{"formula": "I5LaSn", "sg": "Cmcm, orthorhombic", "xc": "r2SCAN+rVV10", "unit cell volume [Å³]": 1225, "number of formula units Z": 4, "volume per atom [Å³]": 43.74}
{"formula": "AsAuO4", "sg": "C2/c, monoclinic", "xc": "DFT-PBE", "unit cell volume [Å³]": 399.8, "number of formula units Z": 4}
{"formula": "Pd4Se", "sg": "P-421c", "xc": "PET-OMAD-S (machine-learned potential)", "unit cell volume (10 atoms) [Å³]": 153.6}
{"formula": "NbTa4PtAl2", "sg": "Pm", "xc": "hybrid DFT (HSE06)", "unit cell volume (8 atoms) [Å³]": 134.2, "volume per atom [Å³]": 16.77}
{"formula": "Al2N2O3SiSr", "sg": "P212121, orthorhombic", "xc": "DFT (r2SCAN)", "volume of the conventional unit cell [Å³]": 450.0, "number of atoms in the cell": 36}
{"formula": "FeIrZn6", "sg": "Pmm2, orthorhombic", "xc": "DFT-PBEsol", "remark": "not the ground state", "cell volume V (Z = 1) [Å³]": 104.9, "volume per atom [Å³]": 13.11}
{"formula": "B2 VRu", "sg": "Pm-3m", "xc": "optB88-vdW", "unit cell volume (2 atoms) [Å³]": 27.05}
{"formula": "AlKSe2", "sg": "I-42d, tetragonal", "xc": "hybrid DFT (HSE06)", "volume of the unit cell [Å³]": 465.0, "number of formula units Z": 4, "volume per atom [Å³]": 29.06}
{"formula": "CdSb2Sn", "sg": "R3m, rhombohedral", "xc": "DFT (LDA)", "cell volume (hexagonal axes, Z = 3) [Å³]": 400.9, "volume per atom [Å³]": 33.41}
{"formula": "GeSiTiZr", "sg": "P21/m, monoclinic", "xc": "DFT-PBEsol", "volume of the conventional unit cell (8 atoms) [Å³]": 131.8}
{"formula": "CaGa5Sc4", "sg": "P4/mmm, tetragonal", "xc": "PET-OMAD-S (machine-learned potential)", "volume of the conventional unit cell [Å³]": 190.5, "number of formula units Z": 1}
{"formula": "As4MgMn5", "sg": "Ima2, orthorhombic", "xc": "DFT (r2SCAN)", "conventional cell volume (Z = 4) [Å³]": 854.4}